With DFT-PBE, we obtain for BaY2Au3Ge3 (space group P-3m1) a total magnetic moment per formula unit of 0.00 μB.
With DFT (r2SCAN), we obtain for Zr2GeN4 (space group P-4m2) a net moment of 0.00 μB per formula unit.